At the r2SCAN+rVV10 level, CuAu (101) on top of BN (0001) (layered boron nitride type) (remark: this method failed its lab check) shows an ideal work of separation (W_sep) of 0.49 J/m², a metal–substrate work of adhesion W_a (not exceeding 2σ_metal) of 0.49 J/m² and a contact angle of 131 deg. At the r2SCAN+rVV10 level, Fm-3m TiN(100) on P21/c La2SiO5(010) (remark: this method failed a lab check: work of separation) shows a separation work of 1.03 J/m². According to r2SCAN+rVV10, Pnma Sr2Sn(100) on Cmc21 Si2N2O(110) has a separation work of 2.33 J/m², a smallest cross-interface atomic separation of 2.56 Å and an interfacial dipole shift of -1.94 eV. According to r2SCAN+rVV10, ZnS (110) [F4̄3m] on a CaF₂ (110) [Fm3̄m] substrate has a separation work of 0.80 J/m², a smallest cross-interface atomic separation of 2.08 Å and an interfacial dipole shift of 1.96 eV.